First-principles data

rhombohedral MoO6Te (R-3), conduction electrons / r²SCAN + SOC / S (300 K, doping 1e+18 cm⁻³): -554 μV/K / S (300 K, doping 1e+19 cm⁻³): -357 μV/K / S (300 K, doping 1e+20 cm⁻³): -172 μV/K / S (300 K, doping 1e+21 cm⁻³): -52 μV/K
monoclinic K2PbS2 (P21/c) / r²SCAN+rVV10 / ΔHf: -1.1 eV per atom
monoclinic CaH2O12P4 (P21/c), at T = 300 K / r²SCAN / ω at 50% κph accumulation: 48 cm⁻¹ / ω at 90% κph accumulation: 395 cm⁻¹
Tl2FeCl4 (P21) / r²SCAN+U+rVV10 / hull distance: 51 meV atom⁻¹ / volumetric mass density: 5.08 g cm⁻³ / heat of formation with spin-orbit effects included: -1.105 eV per atom
Y8SnGe5 (I-4) / r²SCAN / Y-4d N(EF) per eV per Y atom: 0.11 / Sn-5s N(EF) per eV per Sn atom: 0.001 / Sn-5p N(EF) per eV per Sn atom: 0.010 / Ge-4s N(EF) per eV per Ge atom: 0.001 / Ge-4p N(EF) per eV per Ge atom: 0.007
alpha-Y2Si2O7 (P-1), (001) surface, ending in O over O, O and Si, from the bulk band edges / r²SCAN / surface electron affinity: 1.8 eV
triclinic C16H17AlBrNS (P-1) / r²SCAN / r2SCAN-calculated gap in the absence of spin-orbit effects: 2.65 eV
monoclinic Cs3Sb4Sn2Ta6 (C2/m) / r²SCAN+rVV10 / volumetric mass density: 8.30 g cm⁻³ / cohesive energy per atom: 4.99 eV per atom / total DOS at the Fermi energy: 0.295 per eV per atom